## CrNi$_9$Cu$_2$ (space group P4/mmm, tetragonal)
r²SCAN + spin-orbit coupling results
orbital magnetic moment of copper with spins along c: 0.005 Bohr magnetons
Cu orbital magnetic moment (spin quantization axis along a): 0.003 Bohr magnetons

## LaFeGe2 (space group Cmmm)
r²SCAN + spin-orbit coupling results
orbital magnetic moment of iron with spins along c: 0.067 Bohr magnetons

## MnNbSe$_4$ (space group C2/m, monoclinic)
r²SCAN + spin-orbit coupling results
m$_{orb}$(Nb) for M ∥ b: -0.018 Bohr magnetons

## NaCoVSe3 (space group P21/m)
r²SCAN + spin-orbit coupling results
m$_{orb}$(Co) for M ∥ b: 0.081 Bohr magnetons
m$_{orb}$(V) for M ∥ b: -0.022 Bohr magnetons

## TiV$_2$W (space group Fm$\bar{3}$m, cubic)
r²SCAN + spin-orbit coupling results
Ti orbital magnetic moment (spin quantization axis along a): -0.017 Bohr magnetons
V orbital magnetic moment (spin quantization axis along a): -0.040 Bohr magnetons
W orbital magnetic moment (spin quantization axis along a): -0.029 Bohr magnetons

## Ti$_2$CrPt$_2$CuAl$_2$ (space group P$\bar{4}$m2, tetragonal)
r²SCAN + spin-orbit coupling results
Ti orbital magnetic moment (spin quantization axis along a): 0.001 Bohr magnetons

## KMg$_4$Mn$_6$O$_{15}$ (space group Im$\bar{3}$m, cubic)
r²SCAN + spin-orbit coupling results
Mn orbital magnetic moment (spin quantization axis along a): -0.013 Bohr magnetons

## Fe$_2$Al$_3$Si (space group Fd$\bar{3}$m, cubic)
r²SCAN + spin-orbit coupling results
Fe orbital magnetic moment (spin quantization axis along a): 0.022 Bohr magnetons

## Sc2FeRh5B2 (space group P4/mbm)
r²SCAN + spin-orbit coupling results
orbital magnetic moment of scandium with spins along c: -0.003 Bohr magnetons

## Cs$_2$AgCrCl$_6$ (space group Fm$\bar{3}$m, cubic)
r²SCAN + spin-orbit coupling results
orbital magnetic moment of silver with spins along c: 0.004 Bohr magnetons
orbital magnetic moment of chromium with spins along c: -0.022 Bohr magnetons
Ag orbital magnetic moment (spin quantization axis along a): 0.000 Bohr magnetons
Cr orbital magnetic moment (spin quantization axis along a): -0.022 Bohr magnetons

## VNiPt2 (space group I4/mmm)
r²SCAN + spin-orbit coupling results
orbital moment μ$_L$ of V with magnetisation parallel to [110]: 0.008 Bohr magnetons
orbital moment μ$_L$ of Ni with magnetisation parallel to [110]: 0.019 Bohr magnetons

## RbKAgF6 (space group Cm, #8)
r²SCAN + spin-orbit coupling results
orbital moment μ$_L$ of Ag with magnetisation parallel to [304]: 0.004 Bohr magnetons
m$_{orb}$(Ag) for M ∥ b: 0.063 Bohr magnetons

## TiV$_2$Ni$_9$ (space group P4/mmm, tetragonal)
r²SCAN + spin-orbit coupling results
orbital magnetic moment of vanadium with spins along c: -0.010 Bohr magnetons

## CoRh5Zn4 (space group P4/mmm)
r²SCAN + spin-orbit coupling results
orbital magnetic moment of cobalt with spins along c: 0.074 Bohr magnetons
Co orbital magnetic moment (spin quantization axis along a): 0.070 Bohr magnetons

## MAX-phase V$_2$GaN
r²SCAN + spin-orbit coupling results
orbital magnetic moment of vanadium with spins along c: -0.010 Bohr magnetons

## Cu$_2$NiSbS$_4$ (space group I$\bar{4}$2m, tetragonal)
r²SCAN + spin-orbit coupling results
orbital moment μ$_L$ of Ni with magnetisation parallel to [110]: 0.067 Bohr magnetons